Simulation summary

Zr19TiSnSb12N3 (P1) | r²SCAN | volume of the conventional unit cell (Z = 1) 740.2 Å³
Pt2Ti3Si4 (P3m1) | HISS | conventional cell volume 146.2 Å³ | number of atoms in the cell 9